DFT results

With DFT-r2SCAN, we obtain for substitutional C paired with substitutional N (C<sub>Ge</sub>–N<sub>Ge</sub>) in germanium a binding energy (positive if they attract) (C_Ge(0) + N_Ge(0) → C_Ge–N_Ge(0)) of 0.41 eV and a binding energy (positive if they attract) (C_Ge(0) + N_Ge(-1) → C_Ge–N_Ge(-1)) of 0.46 eV.

With vdW-DF-C09, we obtain for Ir2CoPdSi2 in P3m1 a net moment of 0.12 μB per atom.